First-principles data

Within DFT-r2SCAN, ScMnSi [Pnma, no. 62] is found to have an average volume per atom of 16.5 Å³/atom.
Within DFT-r2SCAN, ScHf$_{2}$Ge$_{2}$ [P4/mbm, no. 127] is found to have an average volume per atom of 19.0 Å³/atom.
VWRh$_{6}$ [P4/mmm, no. 123] was studied in HSEsol, where its average volume per atom equals 13.3 Å³/atom.
Within DFT-r2SCAN, Li$_{3}$Ba$_{2}$SrAsSb$_{2}$ [Amm2, no. 38] is found to have an average volume per atom of 30.0 Å³/atom.
MnSbF$_{2}$ [R$\bar{3}$m, no. 166] was studied in r2SCAN+U+rVV10, where its average volume per atom equals 19.9 Å³/atom.
Within r2SCAN+rVV10, C13H11N3O2S [P-1] is found to have an average volume per atom of 9.8 Å³/atom.
Zr3AlN [Cmcm] (+0.8% biaxial strain in the (010) plane) was studied in DFT-r2SCAN, where its average volume per atom equals 17.7 Å³/atom.
Within DFT-r2SCAN, Pd2AuIn4 [R-3m] is found to have an average volume per atom of 21.6 Å³/atom.
Bi$_{2}$Sn$_{2}$Te$_{2}$S$_{3}$ [P$\bar{3}$m1, no. 164] was studied in r2SCAN+rVV10, where its average volume per atom equals 28.4 Å³/atom.
Within r2SCAN+SOC, Sr$_{2}$Sc$_{3}$InO$_{8}$ [Cm, no. 8] (+1.5% biaxial strain in the (100) plane) is found to have an average volume per atom of 13.0 Å³/atom.
Cs3PmU2S6 [C2/m] was studied in r2SCAN+rVV10, where its average volume per atom equals 30.3 Å³/atom.
Within DFT-r2SCAN, Ca$_{3}$Zn$_{8}$Al [R3m, no. 160] is found to have an average volume per atom of 18.4 Å³/atom.
Ba$_{6}$RhS$_{2}$Br$_{3}$ [C2/m, no. 12] was studied in r2SCAN+rVV10, where its average volume per atom equals 35.0 Å³/atom.
Within Stillinger-Weber (force field), ordered Cd$_{0.5}$Hg$_{0.25}$Zn$_{0.25}$S [P3m1, no. 156] is found to have an average volume per atom of 23.5 Å³/atom.
Within r2SCAN+rVV10, Cu3BrCl3 [P63/m] is found to have an average volume per atom of 24.2 Å³/atom.
Within DFT-r2SCAN, V$_{3}$NiP$_{4}$ [Pm, no. 6] is found to have an average volume per atom of 13.2 Å³/atom.
chalcopyrite zinc silicon arsenide [I$\bar{4}$2d, no. 122] was studied in HSE06+D3, where its average volume per atom equals 20.8 Å³/atom.
Within DFT-PBEsol, Cd6ZnS7 [R3m] is found to have an average volume per atom of 23.9 Å³/atom.
Within DFT-r2SCAN, TaNb$_{2}$Mo$_{2}$W$_{6}$ [Cm, no. 8] (-1% biaxial strain in the (100) plane) is found to have an average volume per atom of 16.1 Å³/atom.
Within BEEF-vdW, Ga$_{2}$B$_{2}$N$_{2}$SbAs [Cm, no. 8] is found to have an average volume per atom of 14.5 Å³/atom.
Ca2Au3Sn5 [Cmc21] was studied in DFT-r2SCAN, where its average volume per atom equals 24.2 Å³/atom.
Cr$_{4}$Mo$_{3}$ [C2/m, no. 12] (+1.5% biaxial strain in the (001) plane) was studied in PET-OMat-S (machine-learned potential), where its average volume per atom equals 13.7 Å³/atom.
Within DFT-PBEsol, LaCu$_{4}$In [F$\bar{4}$3m, no. 216] (+2% biaxial strain in the (001) plane) is found to have an average volume per atom of 16.5 Å³/atom.
Within r2SCAN+rVV10, Ta$_{3}$TeBr$_{7}$ [Cm, no. 8] is found to have an average volume per atom of 27.2 Å³/atom.